Calculated properties

- RuRh3Al4 (P4/mmm): r²SCAN unit cell volume 105.6 Å³, number of formula units Z 1
- Ag2Ni2RhO6 (C2/m): r2SCAN+U unit cell volume 277.6 Å³, number of formula units Z 2
- cubic GaSb: PBEsol unit cell volume (8 atoms) 227.9 Å³, volume per atom 28.49 Å³
- SrCaIrAuIn4 (P1): HSE06 unit cell volume 385.3 Å³, number of formula units Z 2, volume per atom 24.08 Å³
- K2CrO2 (P-3m1): MACE-MPA-0 (machine-learned potential) unit cell volume (Z = 1) 105.9 Å³, volume per atom 21.19 Å³
- ZrTa7 (P4/mmm): r²SCAN unit cell volume (Z = 1) 148.9 Å³
- LiIn2S3I (Cm): PET-OMAD-S (machine-learned potential) unit cell volume 371.4 Å³, number of atoms in the cell 14
- Ag3AuSn (Cm): MACE-MPA-0 (machine-learned potential) unit cell volume (10 atoms) 191.3 Å³